Computed values

According to r2SCAN+U, Ag2CuFeO4 (#12) has a magnetic moment per formula unit of 0.60 μB.

According to r2SCAN+rVV10, CuCrS2 (#186) has a magnetic moment of 0.00 μB/formula unit.

At the r2SCAN+rVV10 level, EuCu4As2 (#166) shows a magnetic moment of 6.83 μB/formula unit.

According to PBEsol+SOC, Tm2Ni2Al (Immm) (remark: another spin order may be lower) has a net magnetic moment of 2.28 μB/formula unit.